compound  case  method  remark  E_form (E_F at midgap) [eV]
scheelite-type O₄SiZr  Cl_O, in the growth limit that most favours this defect  r2SCAN with HSE06 band edges  further charges may be stable  1.70